Sb2(AsO4)(PO4) (P21/m) by DFT (r2SCAN) => unit cell volume (24 atoms) 350.4 Å³
hexagonal Ag1 Al3 Si2 Y3 (P-62m) by PET-OMat-S (machine-learned potential) => unit cell volume (9 atoms) 179.7 Å³
tetragonal In1 La15 Mg4 (P4/mmm) by DFT (r2SCAN) => unit cell volume 671.4 Å³, number of atoms in the cell 20, volume per atom 33.57 Å³
monoclinic Al2 Co1 Cu6 Pt3 (Cm) by hybrid DFT (HSE06) => unit cell volume (Z = 2) 315.8 Å³
Ta3W2CN4 (P3m1) by PET-OMat-S (machine-learned potential) => unit cell volume (Z = 1) 108.0 Å³
rhombohedral Al2 N7 Sc4 Y1 (R3m) by DFT-PBE => unit cell volume (hexagonal axes) 466.3 Å³, number of atoms in the cell 42, volume per atom 11.10 Å³
Ag2PbMnCl6 (R-3) by DFT (r2SCAN) => unit cell volume (hexagonal axes, Z = 3) 780.9 Å³
K2NaInP2 (Ibam) by r2SCAN+rVV10 => unit cell volume 644.6 Å³, number of formula units Z 4
Sr2MgSn2O7 (P-421m) by rigid-ion Morse (force field) => unit cell volume (Z = 2) 423.4 Å³
monoclinic Al1 Au3 Ga1 La1 (P2/m) by PET-OMat-S (machine-learned potential) => unit cell volume 121.6 Å³, number of formula units Z 1, volume per atom 20.26 Å³
cubic aluminium nitride (AlN) (Fm-3m) by DFT-PBEsol => unit cell volume 66.76 Å³, number of atoms in the cell 8
orthorhombic Ir1 O4 Ru1 (Cmmm) by DFT (r2SCAN) => unit cell volume 126.2 Å³, number of atoms in the cell 12
hexagonal In1 Si1 Zr2 (P63/mmc) by DFT-PBEsol => unit cell volume 173.6 Å³, number of atoms in the cell 8
tetragonal Au1 Cu9 Sn2 (P4/mmm) by DFT-PBEsol => unit cell volume 161.8 Å³, number of atoms in the cell 12
KVN2 (Fd-3m) by PET-MAD-S 1.6 (machine-learned potential) => unit cell volume 552.4 Å³, number of formula units Z 8, volume per atom 17.26 Å³
trigonal Co1 Rh1 (P3m1) by DFT-PBEsol => unit cell volume 195.5 Å³, number of formula units Z 8